DFT results

DFT (r2SCAN) run on Ag4Al3 (C2/m, no. 12) finished: interband ε2 (0.5 eV) = 80, interband ε2 (0.75 eV) = 63, interband ε2 (1 eV) = 67, interband ε2 (1.25 eV) = 46, interband ε2 (1.5 eV) = 31, interband ε2 (2 eV) = 19
r2SCAN with HSE06 band edges run on Mg4Nb2O9 (P-3c1), Dy on Mg's site, site 4d at 1/3 2/3 0.31 (remark: further charges may be stable) finished: emission width at 300 K (hole capture at charge 0) = 0.71 eV
r2SCAN+SOC run on Ba8SrB6N12 (Pm-3m), electrons finished: Seebeck coefficient at 600 K (doping 1e+18 per cm³) = -601 μV/K, Seebeck coefficient at 600 K (doping 1e+19 per cm³) = -406 μV/K, Seebeck coefficient at 600 K (doping 1e+20 per cm³) = -234 μV/K, Seebeck coefficient at 600 K (doping 1e+21 per cm³) = -98 μV/K
HSE06+SOC run on wurtz-kesterite Li2ZnSnS4, conduction-band electrons finished: highest power factor over relaxation time (300 K) = 7.4 ×10¹⁰ W/(m K² s), highest power factor over relaxation time (600 K) = 18 ×10¹⁰ W/(m K² s), highest power factor over relaxation time (900 K) = 26 ×10¹⁰ W/(m K² s)
DFT (r2SCAN) run on Hf2RhCu3 (P4mm, no. 99) finished: resistivity times mean free path along worst axis = 164 ×10⁻¹⁶ Ω m²
DFT (r2SCAN) run on LuCuS2 (Pnma, no. 62) finished: hole mass (along b) = 0.82 m_e, hole mass (along c) = 1.2 m_e, hole mass (along a) = 1.8 m_e
r2SCAN with HSE06 band edges run on BiMg2O2(PO4) (Pnma, no. 62), hydrogen interstitial, in the growth limit that most favours this defect finished: formation energy with Fermi level in mid gap = 0.93 eV
r2SCAN+rVV10 run on YPS4 (P21/c, no. 14) finished: energy above hull = 11 meV/atom, cohesive energy = 4.59 eV/atom, density = 2.90 g/cm³
r2SCAN+rVV10 run on Si0.878N0.122:H glass (10 at.% H, mass density 2.283 g cm⁻³) (remark: a learned potential made the glass; this method failed its lab check; its conductivities tend to be low) finished: Allen-Feldman thermal conductivity at 300 K = 0.704 W/(m K), thermal diffusivity at 300 K = 0.408 mm²/s
DFT (r2SCAN) run on Sc5TiZn4 (P4/mmm) finished: elastic constant (C11) = 119 GPa, elastic constant (C12) = 54.1 GPa, elastic constant (C13) = 65.7 GPa, elastic constant (C33) = 106 GPa, elastic constant (C44) = 74.1 GPa, elastic constant (C66) = 62.0 GPa
r2SCAN+SOC run on PdCuS2 (Pmna, no. 53) finished: energy of formation = -0.37 eV/atom
BEEF-vdW run on InB3N3As (P3m1, no. 156) finished: volume = 12.7 Å³/atom